DFT results

rhombohedral PbZrO3 in No. 148 / r²SCAN shifted to the HSE06 gap with spin–orbit coupling / photon energy hν at the 1 per micron onset of direct absorption 4.04 eV / calculated E_onset − Eg 0.42 eV / photon energy hν at the 10 per micron onset of direct absorption 4.29 eV / absorption coefficient at 589 nm from direct transitions 0.00 per μm / ideal solar cell efficiency for a 0.5 μm thick absorber with direct absorption only 0.0 %
triclinic C16H8F8I4S2 in No. 2 / r²SCAN+rVV10 shifted to the HSE06 gap / photon energy hν at the 1 per micron onset of direct absorption 4.23 eV / calculated E_onset − Eg 0.10 eV / photon energy hν at the 10 per micron onset of direct absorption 4.39 eV / absorption coefficient at 589 nm from direct transitions 0.00 per μm / ideal solar cell efficiency for a 0.5 μm thick absorber with direct absorption only 0.0 %
triclinic C2H3N3OS in No. 2 / r²SCAN+rVV10 shifted to the HSE06 gap / photon energy hν at the 1 per micron onset of direct absorption 4.50 eV / calculated E_onset − Eg 0.05 eV / photon energy hν at the 10 per micron onset of direct absorption 4.87 eV / absorption coefficient at 589 nm from direct transitions 0.00 per μm / ideal solar cell efficiency for a 0.5 μm thick absorber with direct absorption only 0.0 %
rhombohedral PdN2O2 in No. 166 / r²SCAN+rVV10 shifted to the HSE06 gap / photon energy hν at the 1 per micron onset of direct absorption 3.50 eV / calculated E_onset − Eg 0.49 eV / photon energy hν at the 10 per micron onset of direct absorption 3.55 eV / absorption coefficient at 589 nm from direct transitions 0.00 per μm / ideal solar cell efficiency for a 0.5 μm thick absorber with direct absorption only 1.1 %
monoclinic C13H12ClNO in No. 4 / r²SCAN+rVV10 shifted to the HSE06 gap / photon energy hν at the 1 per micron onset of direct absorption 2.86 eV / calculated E_onset − Eg 0.10 eV / photon energy hν at the 10 per micron onset of direct absorption 2.93 eV / absorption coefficient at 589 nm from direct transitions 0.00 per μm / ideal solar cell efficiency for a 0.5 μm thick absorber with direct absorption only 5.9 %
orthorhombic NH4CH2O2N in No. 72 / r²SCAN+rVV10 shifted to the HSE06 gap / photon energy hν at the 1 per micron onset of direct absorption 7.47 eV / calculated E_onset − Eg 0.53 eV / photon energy hν at the 10 per micron onset of direct absorption 7.71 eV / absorption coefficient at 589 nm from direct transitions 0.00 per μm / ideal solar cell efficiency for a 0.5 μm thick absorber with direct absorption only 0.0 %
Hg2Mn3O8 in C2/m / r²SCAN+U shifted to the HSE06 gap / photon energy hν at the 1 per micron onset of direct absorption 2.86 eV / calculated E_onset − Eg 0.17 eV / photon energy hν at the 10 per micron onset of direct absorption 3.39 eV / absorption coefficient at 589 nm from direct transitions 0.00 per μm / ideal solar cell efficiency for a 0.5 μm thick absorber with direct absorption only 5.9 %
monoclinic ZnMnGe2O6 in No. 14 / r²SCAN+U shifted to the HSE06 gap / photon energy hν at the 1 per micron onset of direct absorption 3.67 eV / calculated E_onset − Eg 0.93 eV / photon energy hν at the 10 per micron onset of direct absorption 5.08 eV / absorption coefficient at 589 nm from direct transitions 0.00 per μm / ideal solar cell efficiency for a 0.5 μm thick absorber with direct absorption only 1.4 %
MgS2O7 in P-1 / r²SCAN shifted to the HSE06 gap / photon energy hν at the 1 per micron onset of direct absorption 8.87 eV / calculated E_onset − Eg 1.00 eV / photon energy hν at the 10 per micron onset of direct absorption 9.34 eV / absorption coefficient at 589 nm from direct transitions 0.00 per μm / ideal solar cell efficiency for a 0.5 μm thick absorber with direct absorption only 0.0 %
Tl3Mg2CoF9 in P-3m1 / r²SCAN+U shifted to the HSE06 gap / photon energy hν at the 1 per micron onset of direct absorption 5.68 eV / calculated E_onset − Eg 0.68 eV / photon energy hν at the 10 per micron onset of direct absorption 5.79 eV / absorption coefficient at 589 nm from direct transitions 0.00 per μm / ideal solar cell efficiency for a 0.5 μm thick absorber with direct absorption only 0.0 %
trigonal Ba3Ga2ZrO8 in No. 164 / r²SCAN shifted to the HSE06 gap / photon energy hν at the 1 per micron onset of direct absorption 5.50 eV / calculated E_onset − Eg 0.07 eV / photon energy hν at the 10 per micron onset of direct absorption 6.24 eV / absorption coefficient at 589 nm from direct transitions 0.00 per μm / ideal solar cell efficiency for a 0.5 μm thick absorber with direct absorption only 0.0 %
triclinic C26H26O8 in No. 2 / r²SCAN+rVV10 shifted to the HSE06 gap / photon energy hν at the 1 per micron onset of direct absorption 3.92 eV / calculated E_onset − Eg 0.02 eV / photon energy hν at the 10 per micron onset of direct absorption 4.43 eV / absorption coefficient at 589 nm from direct transitions 0.00 per μm / ideal solar cell efficiency for a 0.5 μm thick absorber with direct absorption only 0.1 %
triclinic C13H9NO5 in No. 2 / r²SCAN+rVV10 shifted to the HSE06 gap / photon energy hν at the 1 per micron onset of direct absorption 3.75 eV / calculated E_onset − Eg 0.15 eV / photon energy hν at the 10 per micron onset of direct absorption 3.93 eV / absorption coefficient at 589 nm from direct transitions 0.00 per μm / ideal solar cell efficiency for a 0.5 μm thick absorber with direct absorption only 0.4 %
triclinic NbSbO4 in No. 2 / r²SCAN shifted to the HSE06 gap / photon energy hν at the 1 per micron onset of direct absorption 3.54 eV / calculated E_onset − Eg 0.07 eV / photon energy hν at the 10 per micron onset of direct absorption 4.11 eV / absorption coefficient at 589 nm from direct transitions 0.00 per μm / ideal solar cell efficiency for a 0.5 μm thick absorber with direct absorption only 1.1 %
monoclinic BiAlCl6 in No. 14 / r²SCAN shifted to the HSE06 gap with spin–orbit coupling / photon energy hν at the 1 per micron onset of direct absorption 4.26 eV / calculated E_onset − Eg 0.18 eV / photon energy hν at the 10 per micron onset of direct absorption 4.28 eV / absorption coefficient at 589 nm from direct transitions 0.00 per μm / ideal solar cell efficiency for a 0.5 μm thick absorber with direct absorption only 0.0 %
triclinic K2TlAsF6 in No. 1 / r²SCAN shifted to the HSE06 gap / photon energy hν at the 1 per micron onset of direct absorption 5.62 eV / calculated E_onset − Eg 0.43 eV / photon energy hν at the 10 per micron onset of direct absorption 5.75 eV / absorption coefficient at 589 nm from direct transitions 0.00 per μm / ideal solar cell efficiency for a 0.5 μm thick absorber with direct absorption only 0.0 %
monoclinic Al2Se3 in No. 14 / r²SCAN+rVV10 shifted to the HSE06 gap / photon energy hν at the 1 per micron onset of direct absorption 3.64 eV / calculated E_onset − Eg 0.17 eV / photon energy hν at the 10 per micron onset of direct absorption 4.01 eV / absorption coefficient at 589 nm from direct transitions 0.00 per μm / ideal solar cell efficiency for a 0.5 μm thick absorber with direct absorption only 0.8 %
NpBrCl2 in Cc / r²SCAN+rVV10 shifted to the HSE06 gap / photon energy hν at the 1 per micron onset of direct absorption 3.38 eV / calculated E_onset − Eg 0.25 eV / photon energy hν at the 10 per micron onset of direct absorption 4.28 eV / absorption coefficient at 589 nm from direct transitions 0.00 per μm / ideal solar cell efficiency for a 0.5 μm thick absorber with direct absorption only 1.8 %
triclinic K2SbClF6 in No. 1 / r²SCAN shifted to the HSE06 gap / photon energy hν at the 1 per micron onset of direct absorption 4.00 eV / calculated E_onset − Eg 0.22 eV / photon energy hν at the 10 per micron onset of direct absorption 7.81 eV / absorption coefficient at 589 nm from direct transitions 0.00 per μm / ideal solar cell efficiency for a 0.5 μm thick absorber with direct absorption only 0.0 %
orthorhombic BaAgP3O9 in No. 19 / r²SCAN shifted to the HSE06 gap / photon energy hν at the 1 per micron onset of direct absorption 6.40 eV / calculated E_onset − Eg 1.28 eV / photon energy hν at the 10 per micron onset of direct absorption 8.01 eV / absorption coefficient at 589 nm from direct transitions 0.00 per μm / ideal solar cell efficiency for a 0.5 μm thick absorber with direct absorption only 0.0 %
monoclinic GdAg3Br6 in No. 5 / r²SCAN+rVV10 shifted to the HSE06 gap / photon energy hν at the 1 per micron onset of direct absorption 3.58 eV / calculated E_onset − Eg 0.29 eV / photon energy hν at the 10 per micron onset of direct absorption 4.94 eV / absorption coefficient at 589 nm from direct transitions 0.00 per μm / ideal solar cell efficiency for a 0.5 μm thick absorber with direct absorption only 0.9 %
monoclinic Ba3O2Cl2 in No. 12 / r²SCAN+rVV10 shifted to the HSE06 gap / photon energy hν at the 1 per micron onset of direct absorption 4.51 eV / calculated E_onset − Eg 0.65 eV / photon energy hν at the 10 per micron onset of direct absorption 5.71 eV / absorption coefficient at 589 nm from direct transitions 0.00 per μm / ideal solar cell efficiency for a 0.5 μm thick absorber with direct absorption only 0.0 %
orthorhombic Mg2SnO4 in No. 55 / r²SCAN shifted to the HSE06 gap / photon energy hν at the 1 per micron onset of direct absorption 5.05 eV / calculated E_onset − Eg 0.36 eV / photon energy hν at the 10 per micron onset of direct absorption 5.68 eV / absorption coefficient at 589 nm from direct transitions 0.00 per μm / ideal solar cell efficiency for a 0.5 μm thick absorber with direct absorption only 0.0 %
vergasovaite (Cu3MoO5(SO4)) / r²SCAN shifted to the HSE06 gap / photon energy hν at the 1 per micron onset of direct absorption 3.59 eV / calculated E_onset − Eg 0.04 eV / photon energy hν at the 10 per micron onset of direct absorption 3.96 eV / absorption coefficient at 589 nm from direct transitions 0.00 per μm / ideal solar cell efficiency for a 0.5 μm thick absorber with direct absorption only 0.9 %